Simulation summary

Formula	Space group	Case	Functional	Remark	Result
In2GaAsSb2	P-4m2, tetragonal	at p = 6 GPa	PBEsol	-	theoretical energy gap 0.00 eV
argyrodite Li6PO5Cl	-	-	HSE06	-	theoretical energy gap 7.32 eV
Ba3SSe2	C2/c, monoclinic	-	r2SCAN	-	unit-cell parameter a 8.053 Å; lattice parameter b 13.95 Å; length of lattice vector c 8.047 Å
KSrP	Pnma, orthorhombic	-	r²SCAN+rVV10	-	electron effective mass 0.28 m₀
WCo8	I4/mmm, tetragonal	-	r2SCAN	-	D_calc 10.7 g/cm^3
Y6Pt13Al4	Im-3m, cubic	-	r2SCAN	-	mean vibrational wavenumber of the Y sublattice 139 cm^-1; mean vibrational wavenumber of the Pt sublattice 109 cm^-1; mean vibrational wavenumber of the Al sublattice 285 cm^-1
AgSnSeF	P4/nmm, tetragonal	valence-band holes	HSE06+SOC	-	(PF/τ)_max (300 K) 37 ×10¹⁰ W/(m K² s); (PF/τ)_max (600 K) 70 ×10¹⁰ W/(m K² s); (PF/τ)_max (900 K) 94 ×10¹⁰ W/(m K² s)
Ni6SbAs	P4/mmm, tetragonal	-	r2SCAN	-	As quadrupolar coupling constant C_Q (absolute value) 6.67 MHz; highest nuclear quadrupole resonance frequency of arsenic 3.33 MHz
Tl3CeBr2Cl6	P2/m	-	r²SCAN+rVV10	-	ΔE_f -1.50 eV/atom
CuIn2SnBi	P3m1, trigonal	-	PBEsol	-	wavenumber of the lowest-lying optical phonon at the Brillouin zone centre (negative if imaginary) 51.93 cm^-1
SrIr2P2	P3_221, trigonal	-	HSE06+SOC	-	conductivity-to-relaxation-time ratio (undoped, a direction, 300 K) 0.00027 ×10¹⁸ per Ω m s; conductivity-to-relaxation-time ratio (undoped, a direction, 600 K) 0.091 ×10¹⁸ per Ω m s; conductivity-to-relaxation-time ratio (undoped, a direction, 900 K) 0.75 ×10¹⁸ per Ω m s; ratio of c-axis electrical conductivity to relaxation time at 300 K without doping 0.00040 ×10¹⁸ per Ω m s; ratio of c-axis electrical conductivity to relaxation time at 600 K without doping 0.15 ×10¹⁸ per Ω m s; ratio of c-axis electrical conductivity to relaxation time at 900 K without doping 1.3 ×10¹⁸ per Ω m s
PdAs2	Pa-3	-	r2SCAN	-	superconducting transition temperature for μ* = 0.10 0.00 K; superconducting transition temperature for μ* = 0.16 0.00 K
ThAgPO	P4/nmm, tetragonal	-	r2SCAN	-	energy spacing of the two uppermost valence bands 0.00 eV
KPrO2(0001)/Rb2PbCl6(111) interface	-	-	r²SCAN+rVV10	-	work of interfacial separation 0.592 J/m2; shortest interatomic distance across the interface 3.10 Å; interfacial dipole shift -4.04 eV
Cs2PdHgBr6	I4/mmm, tetragonal	uniaxial strain ∥ [100]: -3%	PBEsol	-	ΔE vs. the undeformed cell 1.583 meV atom⁻¹; σ (uniaxial, tension positive) -0.529 GPa
ThIr	Cmcm	-	r2SCAN	-	average interband contribution to Im(ε) in the 800–2500 nm range 19
K(HF)(H2PO4)	P2_1/c, monoclinic	-	r2SCAN	-	elastic shear modulus 9.7 GPa; E-modulus 25.4 GPa; Poisson ratio 0.31; D_calc 2.20 g/cm^3; bulk modulus 21.4 GPa; universal anisotropy index A^U 1.7
Li3AlN2	Ia-3, cubic	vacant nitrogen site (VN), 8a site at (0, 0, 0)	r²SCAN with HSE06 band edges	-	no-phonon line energy for electron trapping by the defect in charge state +2 3.03 eV; mean energy of the phonons coupled to electron capture by a center of charge +2 69 meV; luminescence band maximum for radiative capture of an electron by the defect with charge +2 2.36 eV
AgAu5Si	P4/mmm, tetragonal	-	r2SCAN	-	average net Bader charge per Ag atom 0.27 e; average net Bader charge per Au atom -0.26 e; average net Bader charge per Si atom 1.02 e
SrTaAsO6	P312, trigonal	absolute temperature 600 K	r2SCAN	-	median heat-carrier MFP 11 nm; median speed of heat-carrying phonons 2.6 km/s; median lifetime of the phonons responsible for heat conduction 4.0 ps
Li2NiO2	R-3m, rhombohedral	-	PBEsol	-	D_calc 3.389 g/cm^3; avg. NN distance r_NN 1.903 Å; unit-cell parameter a 3.027 Å; Li-site bond length averaged over the 12 nearest neighbours 2.595 Å
YAl3N4	Cm, monoclinic	absolute temperature 600 K	r2SCAN	-	cubic anharmonic force as a percentage of the harmonic force at classical thermal displacements 19; percentage share of four-phonon interactions in the scattering of heat-conducting phonons 5; coherences' conductivity κ_C as a percentage of total lattice thermal conductivity 3
Au2Cu2Al3InTe8	C2, monoclinic	-	r2SCAN	-	electron effective mass 0.09 m₀
La2Ru4Si3GeN2	Amm2, orthorhombic	-	PBEsol	-	V/N 16.1 Å³/atom
Zr2TiAl	Fm-3m	-	r2SCAN	-	saturation magnetic polarisation J_s 0.36 T; spin polarization P at the Fermi energy -39 %
Bi4F15	R-3c, rhombohedral	-	r2SCAN	-	bulk modulus 53.8 GPa
LiAgGa2S4	I-4, tetragonal	-	AK13	doubtful	directional harmonic mean hole mass ⟨1/m_h*⟩⁻¹ 2.791 m₀
Sr2Cu2HfS5	C2/m, monoclinic	-	r2SCAN	-	second-order elastic constant C44 29.9 GPa; second-order elastic constant C55 32.6 GPa; second-order elastic constant C66 44.8 GPa; second-order elastic constant C15 0.4 GPa; second-order elastic constant C25 1.4 GPa; second-order elastic constant C35 -2.7 GPa
CaAg5In2	Immm, orthorhombic	-	r2SCAN	-	ρλ along the worst axis 14.2 ×10⁻¹⁶ Ω m²
ScPdSn	P-62m, hexagonal	-	r2SCAN	-	ΔE_f -0.88 eV/atom
BiIn2GaS6	P2_1/m, monoclinic	-	r²SCAN+rVV10	-	distance to the convex hull 0.0 meV atom⁻¹; cohesive energy E_c 3.65 eV/atom; D_calc 4.99 g/cm^3; formation energy per atom including spin-orbit coupling -0.685 eV/atom
Mn2Rh3Zn	Cmmm, orthorhombic	-	r2SCAN	-	density of states at the Fermi energy 0.61 per eV per atom